Computed values

- D019 WCo3 in P63/mmc, #194: HSE06 (remark: other calculations of this phase find no net moment) total magnetic moment 2.55 μB/formula unit
- NaMo3Tc3Te3Se5 in R3, #146: r2SCAN+rVV10 total spin moment 0.00 μB per formula unit
- Li5Al3V2O10 in P1: r2SCAN+U net magnetic moment 0.00 μB per formula unit
- KLiCdS2 in P2/m, #10: r2SCAN+rVV10 magnetic moment 0.00 μB/formula unit
- La3Si2 in P4/mbm: GGA-PBE magnetic moment per formula unit 0.00 μB
- Mn4Pt2ZnCu in C222, #21: BEEF-vdW total spin moment per formula unit 0.08 μB
- RhNi2Sn in P4/mmm: r²SCAN (remark: another spin order may be lower) total magnetic moment 1.02 μB/formula unit
- Hf5Zr4B2C8 in R-3m, #166: r²SCAN total spin moment 0.00 μB/formula unit
- CePS in Pnma, #62: r²SCAN net moment 1.00 μB/formula unit
- SrMgHf2O6 in Cmcm, #63: r2SCAN+U net magnetic moment 0.00 μB per formula unit
- SrFe2(P2O7)2 in P-1, #2: r2SCAN+U total magnetic moment per formula unit 0.00 μ_B
- LaAgSe2 in Amm2: HSEsol total magnetic moment 0.00 μB per formula unit
- SbTe5 in P2/m, #10: r2SCAN+rVV10 magnetic moment 0.00 μB/formula unit
- 6H-perovskite Ba3Ru2FeO9: r²SCAN (remark: other calculations of this phase find no net moment) total magnetic moment 9.93 μB per formula unit
- Er2Zr2O7 in C2/m, #12: TASK (remark: another spin order may be lower) total spin moment 6.00 μB per formula unit
- rhombohedral praseodymium orthoaluminate: r²SCAN (remark: 4f moments left out) net moment 0.00 μB/formula unit
- Y2ZnMn4Te4O24 in P-1: r2SCAN+U total magnetic moment 0.00 μB/formula unit
- Rb2MgCl2F2 in I4/mmm, #139: r2SCAN+rVV10 magnetic moment 0.00 μB per formula unit
- Ni12In6TaTe12 in P-1, #2: r2SCAN+rVV10 total magnetic moment 0.00 μB per formula unit
- Ca2TiMnO6 in Fm-3m, #225: r²SCAN (remark: not the ground state) total magnetic moment per formula unit 3.0 μ_B
- FeCoAl3 in I4mm, #107: r²SCAN (remark: the magnetic order is undecided) net magnetic moment 0.00 μB/formula unit
- AuCu3-type TmPt3: r2SCANh (remark: 4f moments left out) total spin moment per formula unit 0.27 μB
- CrRhSn2 in P-4n2, #118: r²SCAN total spin moment 0.00 μB per formula unit
- Na3Mn3BiP2 in Pmmn, #59: r2SCAN+rVV10 total magnetic moment 0.00 μB/formula unit